GGA-PBEsol gives PtCo2Ni in P3m1 (remark: doubtful; another spin order may be lower) a total spin moment of 4.52 μB per formula unit.